Calculated properties

Calculations on ruthenium zinc silicide (Ru3ZnSi2) [No. 123] with r²SCAN yield a ΔE_hull of 2 meV per atom, an E_coh of 5.45 eV/atom, a total density of states (TDOS) at EF of 0.66 per eV per atom, an unenhanced Sommerfeld coefficient γ of 9.42 mJ/(mol K²) and a mass density of 9.26 g/cc.